BaRhIrSi2 (I-4m2) by DFT (r2SCAN) -> plasma frequency 3.26 eV, rms Fermi velocity 6.31 ×10⁵ m/s, resistivity times mean free path 30.2 ×10⁻¹⁶ Ω m², lowest plasma frequency 2.80 eV, highest plasma frequency 4.03 eV, resistivity times mean free path along best axis 22.7 ×10⁻¹⁶ Ω m²
HfAg₂ (I4/mmm) by DFT (r2SCAN) -> electrons per atom (filled shells, Hf 5d) 3.2, band centre from the Fermi level (filled shells, Hf 5d) -2.60 eV, electrons per atom (filled shells, Ag 4d) 9.7, band centre from the Fermi level (filled shells, Ag 4d) -5.84 eV
La₂CoSi (R3m) by r²SCAN+DMFT at 600 K with a fixed double counting -> magnetic ions' share of the states at the poorer edge of the gap by DMFT, taken as 0 if there is no gap or a wide band sets it 0.00 %
Ti₅MnRh₆ (P2/m) by DFT (r2SCAN) -> mean Bader basin volume (Ti) 9.4 Å³, mean Bader basin volume (Mn) 11.5 Å³, mean Bader basin volume (Rh) 19.5 Å³
La₂Fe₂Si₂N (C2/m) by DFT (r2SCAN) -> volume 18.2 Å³ per atom
Ta₄MoC₅ (P6₃/mmc) by DFT (r2SCAN) -> volume 10.9 Å³ per atom
CdZn4S5 (P3m1), (10-10) surface, ending in Zn5S5 over Cd2Zn3S5, from the bulk band edges by hybrid DFT (HSE06) -> surface ionization energy 6.51 eV
C₁₄H₂₂N₈O₁₂ (P1̄) by r²SCAN+rVV10 -> formation energy -0.26 eV per atom